{"compound": "Au7Ag", "space_group": "Fm-3m", "method": "r2SCAN", "cell volume [Å³]": 559.6, "number of formula units Z": 4}